orthorhombic Ag₂RbSe₄Ta in I222, #23; r2SCAN+rVV10; total spin moment per formula unit: 0.00 μB
tetragonal Ag₂KSn₂ in I4/mmm, #139; PBEsol; magnetic moment: 0.00 μB per formula unit
Mg6MnO8 in Fm-3m; PBEsol (remark: other calculations of this phase find no net moment); total spin moment per formula unit: 3.0 μB
tetragonal CaCoIn₅ in P4/mmm, #123; r2SCAN; total spin moment: 0.00 μB per formula unit
orthorhombic BCoMn in Ima2, #46; r2SCAN; magnetic moment: 4.08 μB/formula unit
monoclinic Bi₂Se₇Sn₄ in C2/m, #12; r2SCAN+rVV10; magnetic moment per formula unit: 0.00 μB
cubic Cl₆Cs₂KMo in Fm3̄m, #225; r2SCAN (remark: other calculations of this phase find no net moment); total spin moment: 3.0 μB per formula unit
monoclinic SeSn₂Te₂ in C2/m, #12; r2SCAN+rVV10; magnetic moment per formula unit: 0.00 μB
trigonal BiCa₄Sb₃ in P3m1, #156; r2SCAN; M_tot: 0.00 μB per formula unit
orthorhombic CuGe₄MnSc₂ in Amm2, #38; LDA (remark: another spin order may be lower); total spin moment: 0.84 μB/formula unit
rhombohedral Ca₃Co₂O₆ in R3̄c, #167; r2SCAN (remark: another spin order may be lower); net moment: 4.00 μB/formula unit
tetragonal Al₆AuNiY₂ in P4mm, #99; r2SCAN; total magnetic moment per formula unit: 0.00 μB
orthorhombic Fe₄HP₂Zr in Pmn2₁, #31; r2SCAN; magnetic moment: 8.97 μB/formula unit
Ni7Ga8 in Pm-3m; r2SCAN; total magnetic moment per formula unit: 0.00 μ_B
monoclinic B₂O₆SiZn in P2, #3; r2SCAN; net moment: 0.00 μB/formula unit
triclinic GeMo₄O₄₈P₈Zr₇ in P1, #1; HSE06; net magnetic moment: 0.00 μB/formula unit